Calculated properties

crystal & space group & system & method & remark & result \\
\hline
CoGaMn & I4mm & - & rev-vdW-DF2 & - & density of states within about 0.2 eV of the Fermi level 1.020 states/eV per atom; mean Fermi velocity 2.237 10⁵ m/s; spin polarisation near the Fermi level -48.36 %; largest spin moment on one atom 2.888 μB \\
Co3TlZr3 & Cmcm & - & PBEsol with the coupling to phonons & - & Sommerfeld coefficient γ 19.42 mJ/(mol K²) \\
Nb5Cu & Cmmm & - & LDA & - & density of states within about 0.4 eV of the Fermi level 1.040 states/eV per atom \\
Co2Nb2Pt & P4/mbm & - & r²SCAN & - & electrons per atom (filled shells, Nb 4d) 4.3; band centre from the Fermi level (filled shells, Nb 4d) -2.99 eV; electrons per atom (filled shells, Co 3d) 7.8; band centre from the Fermi level (filled shells, Co 3d) -2.28 eV; electrons per atom (filled shells, Pt 5d) 8.8; band centre from the Fermi level (filled shells, Pt 5d) -3.93 eV \\
AsCuHfSi & P4/nmm & n-type carriers & r²SCAN with spin–orbit coupling & The undoped crystal's own electrons and holes change the coefficient by 10 μV/K or more up to 10²¹ per cm³ at 300 K, up to 10²¹ at 600 K and up to 10²¹ at 900 K, and the second set's often at heavier doping and lower temperature too. Those values hang on the overlap, and on giving electrons and holes the same relaxation time. r2SCAN can close a real gap & Seebeck coefficient at 900 K (doping 1e+18 per cm³) -18 μV/K; Seebeck coefficient at 900 K (doping 1e+19 per cm³) -18 μV/K; Seebeck coefficient at 900 K (doping 1e+20 per cm³) -18 μV/K; Seebeck coefficient at 900 K (doping 1e+21 per cm³) -14 μV/K \\
Cu4Mo5O17 & P-1 & - & HSE & - & calculated least direct gap 1.70 eV; calculated band gap with spin-orbit coupling 1.66 eV \\
Cl7Na3Sn & Cm & - & r²SCAN+rVV10 & - & shear modulus 4 GPa; Young's modulus 11 GPa \\
Al5Ga8Zn & I-4 & - & r²SCAN & - & states at the Fermi level per eV per atom of its element (Zn 3d) 0.009; states at the Fermi level per eV per atom of its element (Ga 4s) 0.11; states at the Fermi level per eV per atom of its element (Ga 4p) 0.23; states at the Fermi level per eV per atom of its element (Al 3p) 0.24 \\
CuS3SrY & Cmcm & - & GGA-PBEsol & - & lowest optical phonon at the zone centre (negative if imaginary) 59.84 cm⁻¹ \\
Ba5Bi2O10 & Cc & (010) facet, Ba2O2 termination above O & r²SCAN & - & outer atoms move out from slab middle (Ba) -0.09 Å \\
Fe2InNb & P4/mmm & - & r²SCAN & - & energy of formation 0.09 eV per atom \\
TaVW3 & Cmcm & - & r²SCAN & - & elastic constant (C11) 389 GPa; elastic constant (C12) 188 GPa; elastic constant (C13) 229 GPa; elastic constant (C22) 440 GPa; elastic constant (C23) 187 GPa; elastic constant (C33) 380 GPa \\
Ba3Sn2O7 & I4/mmm & interstitial O & r²SCAN with HSE06 band edges & further charges may be stable & emission width at 300 K (electron capture at charge +1) 0.70 eV \\
AgCdCsO2 & C2/m & - & HISS+SOC & - & calculated band gap 1.80 eV \\
AlGaS4Sr & P4/nbm & absolute temperature 300 K & r²SCAN & - & frequency below which heat is carried in 100 nm grains (50%) 92 cm-1; frequency below which heat is carried in 100 nm grains (90%) 208 cm-1 \\
Sc3MnC3 & Cmcm & - & r²SCAN & - & density 4.07 g/cm³ \\